DFT results

formula; space group; theory; remark; result
ZnGeSe; #156; OFR2; -; "cell volume 57.15 Å³; number of formula units Z 1"
YMg4Au2; P42/mnm; r2SCAN; -; "volume of the unit cell 300.7 Å³; number of formula units Z 2"
Pt₂SbN₃; #4; r2SCAN; -; "unit cell volume (12 atoms) 178.0 Å³; volume per atom 14.84 Å³"
Sr2SiO4; P21/m; MS-B86bl; -; "cell volume 218.1 Å³; number of formula units Z 2; volume per atom 15.58 Å³"
Bi2GeTe4; R-3m; optB88-vdW; -; cell volume V (hexagonal axes, Z = 3) 699.1 Å³
HgAs₂; #69; r2SCAN; doubtful: two programs disagree under PBEsol; unit cell volume (Z = 4) 307.8 Å³
Ti₃WN₆; #206; r2SCAN; -; "unit cell volume 850.4 Å³; number of atoms in the cell 80; volume per atom 10.63 Å³"
Ba₂PtCu; #38; r2SCAN; -; "unit cell volume (8 atoms) 246.0 Å³; volume per atom 30.75 Å³"
tetragonal InTe; #140; r2SCAN+rVV10; -; "cell volume V 512.8 Å³; number of formula units Z 8"
ZrSn₂S₂Se₄; #8; r2SCAN+D3(BJ); -; "unit cell volume 454.8 Å³; number of atoms in the cell 18; volume per atom 25.26 Å³"
CuCrF₅; #62; PBE+U; -; cell volume (Z = 4) 382.8 Å³
Cu₂NiF₆; #14; r2SCAN+U; -; "unit-cell volume 202.5 Å³; number of atoms in the cell 18"
Pb₃CdTe₄; #47; AM05; -; cell volume (Z = 1) 256.8 Å³
Li₂₄CrNb₇O₂₈; #1; r2SCAN; -; "conventional cell volume 583.8 Å³; number of atoms in the cell 60"
Zr₃In₂Ga; #123; HISS; -; "unit cell volume 124.1 Å³; number of formula units Z 1; volume per atom 20.68 Å³"
HfMo2O8; P-3m1; rVV10; doubtful: it relaxed to a cell whose proportions differ from the given one's by over 8%; unit cell volume (11 atoms) 175.7 Å³